First-principles data

Task: estimate the r²SCAN+U and HSE06 result for CuCoP2O7 (P1) (remark: signs depend on the cell's orientation).
Answer: piezoelectric coefficient e11 -0.40 C/m², piezoelectric coefficient e12 0.74 C/m², piezoelectric coefficient e13 -0.67 C/m², piezoelectric coefficient e14 0.01 C/m², piezoelectric coefficient e15 -0.59 C/m² and piezoelectric coefficient e16 1.01 C/m²

Task: estimate the r²SCAN+rVV10 and HSE06 result for Sr2MnAs2 (Cmc21) (remark: signs depend on the cell's orientation).
Answer: piezoelectric coefficient e15 -0.07 C/m², piezoelectric coefficient e24 -0.38 C/m², piezoelectric coefficient e31 0.06 C/m², piezoelectric coefficient e32 -0.44 C/m² and piezoelectric coefficient e33 0.54 C/m²

Task: estimate the r2SCAN meta-GGA result for Ba2MoO5 (P1) (remark: signs depend on the cell's orientation).
Answer: piezoelectric coefficient e31 0.00 C/m², piezoelectric coefficient e32 0.00 C/m², piezoelectric coefficient e33 -0.01 C/m², piezoelectric coefficient e34 0.00 C/m², piezoelectric coefficient e35 0.00 C/m² and piezoelectric coefficient e36 0.04 C/m²

Task: estimate the r²SCAN+U and HSE06 result for MgSc2VO6 (P1) (remark: signs depend on the cell's orientation).
Answer: piezoelectric coefficient e11 -0.28 C/m², piezoelectric coefficient e12 -0.72 C/m², piezoelectric coefficient e13 -0.36 C/m², piezoelectric coefficient e14 0.10 C/m², piezoelectric coefficient e15 0.60 C/m² and piezoelectric coefficient e16 0.23 C/m²

Task: estimate the r²SCAN+rVV10 and r²SCAN result for Hg3AsSe4I (P63mc) (remark: signs depend on the cell's orientation).
Answer: piezoelectric coefficient e15 -0.07 C/m², piezoelectric coefficient e31 -0.01 C/m² and piezoelectric coefficient e33 0.17 C/m²

Task: estimate the r²SCAN+rVV10 and HSE06 result for C13H14Cl2CoN2 (Imm2) (remark: signs depend on the cell's orientation).
Answer: piezoelectric coefficient e15 0.01 C/m², piezoelectric coefficient e24 0.12 C/m², piezoelectric coefficient e31 0.05 C/m², piezoelectric coefficient e32 0.04 C/m² and piezoelectric coefficient e33 0.12 C/m²

Task: estimate the r2SCAN meta-GGA result for CsNa3P4O12·4H2O (Imm2) (remark: signs depend on the cell's orientation).
Answer: piezoelectric coefficient e15 -0.16 C/m², piezoelectric coefficient e24 -0.09 C/m², piezoelectric coefficient e31 -0.21 C/m², piezoelectric coefficient e32 -0.02 C/m² and piezoelectric coefficient e33 -0.23 C/m²

Q: What does r2SCAN meta-GGA give for K6MgO4 (P63mc) (remark: signs depend on the cell's orientation)?
A: The piezoelectric coefficient e15 is -0.03 C/m², the piezoelectric coefficient e31 is 0.06 C/m² and the piezoelectric coefficient e33 is -0.17 C/m².

Task: estimate the r²SCAN+rVV10 and r²SCAN result for Hg2CdS3 (Cc) (remark: signs depend on the cell's orientation).
Answer: piezoelectric coefficient e11 0.47 C/m², piezoelectric coefficient e12 -0.49 C/m², piezoelectric coefficient e13 0.02 C/m², piezoelectric coefficient e15 0.34 C/m², piezoelectric coefficient e24 0.34 C/m² and piezoelectric coefficient e26 -0.46 C/m²

Q: What does r²SCAN+U and HSE06 give for SrBi3Fe3TiO12 (R3) (remark: signs depend on the cell's orientation)?
A: The piezoelectric coefficient e11 is 0.19 C/m², the piezoelectric coefficient e14 is 0.11 C/m², the piezoelectric coefficient e15 is -3.29 C/m², the piezoelectric coefficient e22 is 0.99 C/m², the piezoelectric coefficient e31 is -2.37 C/m² and the piezoelectric coefficient e33 is -3.54 C/m².

Q: What does r²SCAN+rVV10 and r²SCAN give for AgInSeS (Cc) (remark: signs depend on the cell's orientation)?
A: The piezoelectric coefficient e31 is -0.09 C/m², the piezoelectric coefficient e32 is 0.32 C/m², the piezoelectric coefficient e33 is 0.13 C/m² and the piezoelectric coefficient e35 is 0.07 C/m².

Q: What does r²SCAN+U and HSE06 give for cubic Cr3B7O13Br boracite (remark: signs depend on the cell's orientation)?
A: The piezoelectric coefficient e14 is 0.50 C/m².